First-principles data

Compound & Symmetry & Theory & Result \\
\hline
Sr$_{6}$Bi$_{2}$AsS & #14 & r²SCAN+rVV10 & unit cell volume 730.8 Å³; number of formula units Z 2 \\
YSc$_{2}$Al$_{3}$N$_{6}$ & #156 & DFT (PBEsol) & unit cell volume (Z = 1) 123.0 Å³; volume per atom 10.25 Å³ \\
Sr2CuAlO5 & Ima2 & r2SCAN meta-GGA & unit cell volume (Z = 4) 465.1 Å³; volume per atom 12.92 Å³ \\
SrAuAs & #187 & TM & unit cell volume 73.12 Å³; number of atoms in the cell 3 \\
AgHg$_{2}$AlSe$_{4}$ & #121 & PET-OMat-S (machine-learned potential) & unit cell volume 447.6 Å³; number of formula units Z 2; volume per atom 27.97 Å³ \\
PuSb & Fm-3m & r2SCAN meta-GGA & unit cell volume (8 atoms) 253.1 Å³ \\
Fe5Pd & P-3m1 & DFT (PBE) & unit cell volume (Z = 1) 76.32 Å³ \\
CuZn$_{2}$GaTe$_{4}$ & #121 & r²SCAN+rVV10 & unit cell volume (Z = 2) 439.8 Å³ \\
Sm$_{4}$GaSbS$_{9}$ & #41 & optB88-vdW & unit cell volume 2761 Å³; number of atoms in the cell 120 \\
GdScSn & I4/mmm & PET-OMat-S (machine-learned potential) & unit cell volume (Z = 4) 328.5 Å³ \\
Zr5CuSn3 & P63/mcm & PET-OMat-S (machine-learned potential) & unit cell volume 382.9 Å³; number of formula units Z 2 \\
zincblende cadmium sulfide & #216 & DFT-LDA & unit cell volume (8 atoms) 191.8 Å³; volume per atom 23.97 Å³ \\